Ir₆Nb₇ [R3̄m, no. 166], neutral nitrogen in an interstitial position, 52-atom supercell by MS-B86bl -> DOS within ~0.4 eV of EF 0.780 states/eV per atom
EuTa2WS6 [P-6] by r2SCAN (remark: the magnetic order is undecided) -> highest magnetic moment on any atom 6.81 μ_B, magnetic polarization J 0.39 T, energy by which FM order is favored over the best competing order 1 meV per magnetic atom
InY₉Si₃S₂₁ [R3, no. 146] by r2SCAN -> effective mass of conduction electrons within the a–b plane 1.1 m_0, electron effective mass along c 0.75 m_0
Sn₁₉Zn₄Sr₄ [I4̄3m, no. 217] by r2SCAN -> shear modulus μ 17 GPa, Young's modulus 44 GPa
IrTa₂Se₆ [C2/m, no. 12] by r²SCAN+rVV10 -> unscreened Drude plasma frequency ħω_p 2.13 eV, lowest bare plasma energy over all polarisations 0.47 eV, lowest bulk plasmon energy 20.90 eV, solar absorptance of an opaque sample 66 %, daylight transmittance of a 10 nm film 48 %, hyperbolic window width 0.52 eV
CaCdO₂H₂Cl₂ [P3m1, no. 156] by r²SCAN+rVV10 -> effective mass of holes in the a–b plane 2.5 m_0, hole effective mass along the c axis 8.2 m_0
Na4Mn2O5 [Fddd], at 600 K by r²SCAN+U -> size of cubic forces relative to harmonic forces in per cent for classical thermal motion 25, percentage of the inverse lifetime of heat-carrying phonons due to four-phonon collisions 13, coherence contribution to lattice thermal conductivity in percent 17
YPbLiCl₆ [P3̄1c, no. 163] by r²SCAN+rVV10 -> zz component of the Li electric-field-gradient tensor in its principal axis system -0.015 ×10²¹ V/m², asymmetry parameter of the electric field gradient at Li 0.00, absolute value of eQV_zz/h at the lithium nucleus 0.015 MHz, highest nuclear quadrupole resonance frequency of lithium 0.007 MHz, zz component of the Pb electric-field-gradient tensor in its principal axis system -0.45 ×10²¹ V/m², asymmetry parameter of the electric field gradient at Pb 0.00
SnTeSe4 [P2/m], at 600 K by r²SCAN+rVV10 -> lattice thermal conductivity along the a axis 2.4 W m-1 K-1, lattice thermal conductivity along the b axis 2.8 W m-1 K-1, lattice thermal conductivity along the c axis 0.78 W m-1 K-1
Al₂CaTe₄(100) surface [I422, no. 97], 8.0 Å thick by sX-LDA -> surface electron affinity (EA) 3.89 eV
Cr₁₄MoV [Cmmm, no. 65] by r2SCAN -> zz component of the V electric-field-gradient tensor in its principal axis system -0.98 ×10²¹ V/m², asymmetry parameter of the electric field gradient at V 0.95, absolute value of eQV_zz/h at the vanadium nucleus 1.23 MHz, highest nuclear quadrupole resonance frequency of vanadium 0.237 MHz, zz component of the Mo electric-field-gradient tensor in its principal axis system -2.07 ×10²¹ V/m², asymmetry parameter of the electric field gradient at Mo 0.47
Co₇Ge₂Si₂ [P6̄m2, no. 187], neutral germanium self-interstitial, 33-atom supercell by r2SCAN -> DOS within ~0.4 eV of EF 0.611 states/eV per atom, electron spin polarization in an energy window around EF -31.22 %, maximum site-projected spin moment 1.590 μ_B
BiP₃O₉ [P2₁/c, no. 14] by r2SCAN -> static εr 10.6
CaBaSe₂ [R3̄m, no. 166] by r²SCAN and r²SCAN+rVV10 -> high-frequency dielectric constant 5.05, ionic dielectric constant ε_ion 6.56, n 2.25, birefringence 0.020, reflectivity below the band gap 0.147, electronic polarizability 16.8 Å³ per formula unit
As₂S₂Se [R3m, no. 160] by rev-vdW-DF2 -> elastic stiffness coefficient c33 39.89 GPa, elastic stiffness coefficient c44 19.60 GPa, Poisson's ratio (Hill) 0.230
CoGd₇I₁₂ [P1, no. 1] by r²SCAN+rVV10 -> elastic stiffness C44 15.5 GPa, elastic stiffness C55 13.3 GPa, elastic stiffness C66 13.1 GPa, elastic stiffness C14 1.3 GPa, elastic stiffness C15 0.0 GPa, elastic stiffness C16 -1.5 GPa
CaGeO₃ perovskite [Pnma, no. 62], ε_biax = -0.75% in the (100) plane by GW (G0W0 from HSE06) -> calculated bandgap energy 5.12 eV
Ca4BiAsI2 [P2/m] by r²SCAN+rVV10 -> absolute value of eQV_zz/h at the arsenic nucleus 25.5 MHz, highest nuclear quadrupole resonance frequency of arsenic 14.1 MHz
BaLaAgSe3 [Cmcm] by r²SCAN+rVV10 -> average Bader volume per Ag atom 21.1 Å3, average Bader volume per Ba atom 27.5 Å3, average Bader volume per La atom 21.5 Å3, average Bader volume per Se atom 33.8 Å3
UGd₂O₆ [Immm, no. 71] by r²SCAN shifted to the HSE06 gap -> direct absorption edge (α = 1 μm⁻¹) 3.68 eV, calculated onset–gap separation (E_onset − E_gap) 0.64 eV, direct absorption edge (α = 10 μm⁻¹) 4.05 eV, direct-transition absorption coefficient α(589 nm) 0.00 per μm, photovoltaic efficiency limit of a 0.5 μm film from direct optical transitions 1.5 %
MgS₂O₇ [P1̄, no. 2], n-type conduction by r²SCAN + SOC -> absolute Seebeck coefficient S(T = 600 K) at doping level N = 1e+18 cm⁻³ -525 uV/K, absolute Seebeck coefficient S(T = 600 K) at doping level N = 1e+19 cm⁻³ -328 uV/K, absolute Seebeck coefficient S(T = 600 K) at doping level N = 1e+20 cm⁻³ -148 uV/K, absolute Seebeck coefficient S(T = 600 K) at doping level N = 1e+21 cm⁻³ -35 uV/K
alpha-AgGaO2 [R-3m] by r2SCAN -> bulk-to-shear modulus ratio 3.31, compressional wave velocity 5.56 km s⁻¹, shear wave velocity 2.58 km s⁻¹, Debye velocity 2.91 km s⁻¹, Debye temperature TD 378 K, amorphous limit of the lattice thermal conductivity 1.1 W m-1 K-1
tetragonal OsAl₂(001) grown on tetragonal copper indium sulfide (110) by r²SCAN+rVV10 -> ideal work of separation (W_sep) 1.71 J m⁻², shortest nearest-neighbour distance across the interface 2.29 angstrom, interfacial dipole shift -1.38 eV
ZrLa₂O₅ [Pnma, no. 62], hole transport by r²SCAN + SOC -> absolute Seebeck coefficient S(T = 300 K) at doping level N = 1e+18 cm⁻³ 696 uV/K, absolute Seebeck coefficient S(T = 300 K) at doping level N = 1e+19 cm⁻³ 498 uV/K, absolute Seebeck coefficient S(T = 300 K) at doping level N = 1e+20 cm⁻³ 302 uV/K, absolute Seebeck coefficient S(T = 300 K) at doping level N = 1e+21 cm⁻³ 113 uV/K